DFT results

## RbK2Cu2Cl7 [I4/mmm]
r²SCAN+U+rVV10 results
volume: 24.2 Å³ per atom